Calculated properties

LaYbS3 (space group Cmcm); r²SCAN; formation energy from the elements -2.29 eV atom⁻¹
Zr6NbAu5 (space group Cmmm); r²SCAN; average Bader volume per Zr atom 15.1 Å³; average Bader volume per Nb atom 21.4 Å³; average Bader volume per Au atom 25.4 Å³
tetragonal B₂CSe (space group I4̄2d, tetragonal), at 5 GPa; GGA-PBEsol (remark: doubtful); mean high-frequency relative permittivity 8.813; zero-frequency electronic refractive index (directional average) 2.969
monoclinic Ac₃Re₂O₁₀ (space group C2/m, monoclinic); r²SCAN; average Ac Bader charge 2.36 e; average Re Bader charge 2.58 e; average O Bader charge -1.22 e